DFT results

r2SCAN run on RuRh6Pt in P4/mmm, tetragonal finished: Ru 4d orbital occupancy per atom = 7.1, normalized first moment of the occupied Ru 4d projected density of states about E_F = -3.13 eV, Rh 4d orbital occupancy per atom = 8.1, normalized first moment of the occupied Rh 4d projected density of states about E_F = -3.12 eV, Pt 5d orbital occupancy per atom = 8.8, normalized first moment of the occupied Pt 5d projected density of states about E_F = -3.83 eV
r2SCAN+rVV10 run on UH8C14O6 in C2/m, monoclinic finished: C 2p orbital occupancy per atom = 2.7, occupied C 2p band center relative to the valence band maximum = -4.63 eV, O 2p orbital occupancy per atom = 4.5, occupied O 2p band center relative to the valence band maximum = -3.61 eV
r2SCAN run on Ni12CuB5 in Immm, orthorhombic finished: Ni 3d orbital occupancy per atom = 8.8, normalized first moment of the occupied Ni 3d projected density of states about E_F = -2.22 eV, Cu 3d orbital occupancy per atom = 9.7, normalized first moment of the occupied Cu 3d projected density of states about E_F = -2.95 eV, B 2p orbital occupancy per atom = 2.7, normalized first moment of the occupied B 2p projected density of states about E_F = -5.40 eV
r2SCAN run on Mg2CuSn in P21/m, monoclinic finished: Cu 3d orbital occupancy per atom = 9.8, normalized first moment of the occupied Cu 3d projected density of states about E_F = -3.37 eV, Sn 5s orbital occupancy per atom = 1.7, normalized first moment of the occupied Sn 5s projected density of states about E_F = -7.69 eV, Sn 5p orbital occupancy per atom = 4.0, normalized first moment of the occupied Sn 5p projected density of states about E_F = -2.94 eV
r2SCAN+rVV10 run on C10H8Cu3I3N2S in P-1, triclinic finished: N 2p orbital occupancy per atom = 2.8, occupied N 2p band center relative to the valence band maximum = -6.38 eV, H 1s orbital occupancy per atom = 0.6, occupied H 1s band center relative to the valence band maximum = -7.39 eV, Cu 3d orbital occupancy per atom = 9.8, occupied Cu 3d band center relative to the valence band maximum = -1.52 eV
r2SCAN run on Hf3MnIr2 in Cmmm, orthorhombic finished: Hf 5d orbital occupancy per atom = 3.0, normalized first moment of the occupied Hf 5d projected density of states about E_F = -3.34 eV, Mn 3d orbital occupancy per atom = 6.0, normalized first moment of the occupied Mn 3d projected density of states about E_F = -1.62 eV, Ir 5d orbital occupancy per atom = 7.9, normalized first moment of the occupied Ir 5d projected density of states about E_F = -3.88 eV
r2SCAN+rVV10 run on Tl4SnS3 in P4/ncc finished: Tl 6s orbital occupancy per atom = 1.7, occupied Tl 6s band center relative to the valence band maximum = -5.07 eV, Tl 6p orbital occupancy per atom = 1.1, Sn 5s orbital occupancy per atom = 1.7, occupied Sn 5s band center relative to the valence band maximum = -5.83 eV, Sn 5p orbital occupancy per atom = 1.7
r2SCAN run on Pd2PtIn in Pmmn, orthorhombic finished: In 5p orbital occupancy per atom = 2.0, normalized first moment of the occupied In 5p projected density of states about E_F = -3.86 eV
r2SCAN+U run on Co2Fe3Nb(PO4)6 in R3, rhombohedral finished: Co 3d orbital occupancy per atom = 7.1, occupied Co 3d band center relative to the valence band maximum = -2.56 eV, Fe 3d orbital occupancy per atom = 5.6, occupied Fe 3d band center relative to the valence band maximum = -5.66 eV, Nb 4d orbital occupancy per atom = 2.5, occupied Nb 4d band center relative to the valence band maximum = -5.10 eV
r2SCAN run on CaPdF6 in R-3m, rhombohedral finished: Pd 4d orbital occupancy per atom = 7.5, occupied Pd 4d band center relative to the valence band maximum = -3.35 eV, F 2p orbital occupancy per atom = 5.6, occupied F 2p band center relative to the valence band maximum = -2.74 eV
r2SCAN run on IrCu2Zn8 in Immm, orthorhombic finished: Ir 5d orbital occupancy per atom = 8.6, normalized first moment of the occupied Ir 5d projected density of states about E_F = -2.81 eV, Cu 3d orbital occupancy per atom = 9.8, normalized first moment of the occupied Cu 3d projected density of states about E_F = -3.61 eV, Zn 3d orbital occupancy per atom = 10, normalized first moment of the occupied Zn 3d projected density of states about E_F = -7.77 eV
r2SCAN+rVV10 run on LiGeN in P63mc, hexagonal finished: Ge 4s orbital occupancy per atom = 1.3, occupied Ge 4s band center relative to the valence band maximum = -6.69 eV, Ge 4p orbital occupancy per atom = 1.8, occupied Ge 4p band center relative to the valence band maximum = -3.20 eV, N 2p orbital occupancy per atom = 4.3, occupied N 2p band center relative to the valence band maximum = -3.66 eV